DFT results

SnTlTi6C2 [Fm-3m, cubic]
functional: HSEsol
cell volume (Z = 4): 584.1 Å³

ordered Mo0.5W0.5Rh3 [P-6m2, hexagonal]
functional: PET-OMAD-S (machine-learned potential)
volume of the conventional unit cell: 110.4 Å³
number of atoms in the cell: 8

In2SbAs [P4mm, tetragonal]
functional: LDA
unit cell volume: 100.5 Å³
number of formula units Z: 1

SrHgAs2O7 [P-1]
functional: r2SCAN
volume of the conventional unit cell (Z = 2): 310.0 Å³

chalcopyrite MgSiP2 [I-42d]
functional: HSE06
volume of the unit cell (16 atoms): 332.8 Å³

IrFe4Ti5 [P4/mmm, tetragonal]
functional: r2SCAN
unit-cell volume: 137.1 Å³
number of atoms in the cell: 10

Ga7N3Sb4 [R3]
functional: r2SCAN
unit-cell volume (hexagonal axes, 42 atoms): 821.8 Å³

Zn2Au9Ca3 [Immm, orthorhombic]
functional: r2SCAN
cell volume: 576.8 Å³
number of atoms in the cell: 28

Mo2WNbSi8 [I-4m2, tetragonal]
functional: AM05
unit cell volume: 323.5 Å³
number of atoms in the cell: 24
volume per atom: 13.48 Å³

CuAg9 [P4/m, tetragonal]
functional: PET-MAD-S 1.6 (machine-learned potential)
cell volume V: 168.7 Å³
number of atoms in the cell: 10
volume per atom: 16.87 Å³

Pd3Ga2 [I4/mmm]
functional: SCAN+rVV10
unit cell volume: 143.1 Å³
number of formula units Z: 2
volume per atom: 14.31 Å³

Al7Ni5Co2 [P2/m, monoclinic]
functional: MEAM (force field)
unit cell volume (Z = 1): 166.9 Å³